r2SCAN gives Cu1 Mn1 S1 Se1 in R3m, rhombohedral an energy above hull of 38 meV/atom, a cohesive energy of 3.78 eV/atom, a states at Fermi level of 0.49 per eV per atom, an unenhanced Sommerfeld coefficient of 4.60 mJ/(mol K²) and a density of 4.62 g/cm³. r2SCAN predicts that Ca2 Mg1 O6 Ru1 in P21/c, monoclinic has a vibrational entropy (50 K) of 7 J/(mol K), a vibrational entropy (100 K) of 38 J/(mol K), a vibrational entropy (200 K) of 116 J/(mol K), a vibrational entropy (298 K) of 186 J/(mol K), a vibrational entropy (600 K) of 338 J/(mol K) and a vibrational entropy (1000 K) of 460 J/(mol K). PBEsol+DMFT predicts that V3Mo in Cmcm has an electronic heat capacity coefficient γ of 15.460 mJ/(mol K²). r2SCAN gives Al4 Au2 Sr1 in Pnma, orthorhombic an energy above hull of 9 meV/atom, a cohesive energy of 3.85 eV/atom, a states at Fermi level of 0.28 per eV per atom, an unenhanced Sommerfeld coefficient of 4.69 mJ/(mol K²), a density of 7.00 g/cm³ and a formation energy with spin-orbit coupling of -0.589 eV/atom. r²SCAN+U gives Am2 Mn2 O7 Ra1 in I4/mmm, tetragonal an energy above hull of 77 meV/atom, a states at Fermi level of 0.20 per eV per atom, an unenhanced Sommerfeld coefficient of 5.8 mJ/(mol K²), a density of 9.78 g/cm³ and a formation energy with spin-orbit coupling of -2.728 eV/atom. r2SCAN gives Ir3 Mg2 Ti2 in R-3m, rhombohedral an energy above hull of 78 meV/atom, a cohesive energy of 5.57 eV/atom, a states at Fermi level of 0.56 per eV per atom, an unenhanced Sommerfeld coefficient of 9.31 mJ/(mol K²), a density of 10.24 g/cm³ and a formation energy with spin-orbit coupling of -0.684 eV/atom. r2SCAN gives Ag2 La1 Sc1 Sn2 in P3m1, trigonal an energy above hull of 6 meV/atom, a cohesive energy of 3.97 eV/atom, a states at Fermi level of 0.18 per eV per atom, an unenhanced Sommerfeld coefficient of 2.58 mJ/(mol K²), a density of 7.30 g/cm³ and a formation energy with spin-orbit coupling of -0.607 eV/atom. PBEsol+DMFT predicts that C1 Hf1 Nb1 Sb1 in P-3m1, trigonal has an electronic heat capacity coefficient γ of 4.768 mJ/(mol K²). PBEsol+DMFT predicts that the (001) surface of LiRuO3 in Pnma (5.0 Å film) has an electronic heat capacity coefficient γ of 11.025 mJ/(mol K²). r2SCAN predicts that Al1 Cu5 Pt4 in P-1, triclinic has an energy above hull of 29 meV/atom, a cohesive energy of 4.96 eV/atom, a states at Fermi level of 0.34 per eV per atom, an unenhanced Sommerfeld coefficient of 7.9 mJ/(mol K²), a density of 14.12 g/cm³ and a formation energy with spin-orbit coupling of -0.359 eV/atom. PBEsol+DMFT gives Ca2 Cr1 O4 in I4/mmm, tetragonal (+1.5% shear strain between [110] and [001]) an electronic heat capacity coefficient γ of 36.988 mJ/(mol K²). r2SCAN predicts that Sc1 W2 in Fd-3m, cubic has an energy above hull of 86 meV/atom, a cohesive energy of 6.57 eV/atom, a states at Fermi level of 1.03 per eV per atom, an unenhanced Sommerfeld coefficient of 7.29 mJ/(mol K²), a density of 12.42 g/cm³ and a formation energy with spin-orbit coupling of 0.100 eV/atom.